Computed values

r2SCAN meta-GGA predicts that Mn3Al9Si [P63/mmc] (remark: metallic, and in good metals electrons carry most of the heat) has a Pugh's ductility index (B/G) of 1.45, a longitudinal speed of sound of 7.58 km s⁻¹, a transverse speed of sound of 4.55 km s⁻¹, a mean sound speed of 5.03 km s⁻¹, a Debye temperature T$_D$ of 618 K and a minimal lattice thermal conductivity (k$_{min}$) of 1.6 W m⁻¹ K⁻¹.
r2SCAN meta-GGA predicts that Mg8Ni2Pt [C2/m] has a ⟨q$_{Bader}$⟩(Mg) of 1.44 e, a ⟨q$_{Bader}$⟩(Ni) of -3.71 e and a ⟨q$_{Bader}$⟩(Pt) of -4.10 e.
r2SCAN+rVV10 gives I41/a SrMoO4(001) on F-43m GaAs(100) a work of separation per unit area of 0.807 J/m2, a shortest nearest-neighbor distance across the interface of 2.08 Å and an interface dipole barrier of -1.08 eV.
r2SCAN meta-GGA predicts that GdOs2 [P63/mmc] has a C$_{11}$ of 285 GPa, a C$_{12}$ of 195 GPa, a C$_{13}$ of 178 GPa, a C$_{33}$ of 277 GPa and a C$_{44}$ of 53.3 GPa.
DFT (PBEsol) predicts that ZnSiN2 [R-3m] (+0.8% uniaxial strain along [0001]) has a minimum optical phonon frequency ω$_{min}$ at the Γ point (imaginary modes negative) of 83.47 cm^-1, an average lattice thermal conductivity at room temperature of 11.81 W m⁻¹ K⁻¹, a κ$_L$ (⊥ c, 300 K) of 15.37 W m⁻¹ K⁻¹ and a direction-averaged lattice contribution to the thermal conductivity at room temperature with every element isotopically pure of 12.04 W m⁻¹ K⁻¹.
r2SCAN+rVV10 gives orthorhombic CuAlCl$_4$ [Pna2$_1$] an energy separation between the two highest valence bands of 0.00 eV.
r2SCAN meta-GGA gives tetragonal BaPd$_2$O$_4$ [I4$_1$/a] an electronic DOS at the Fermi energy of 0.46 per eV per atom.
r2SCAN meta-GGA gives the cubic TbMgCo$_4$ (111) surface [F$\bar{4}$3m] (terminated by a half-occupied layer of Co, with Tb beneath and, on the other side, terminated by a half-occupied layer of Co, with Mg beneath) a mean specific surface energy of 1.62 J/m2 and an average of the principal surface stresses (mean of both faces, tension positive) of 2.6 N/m.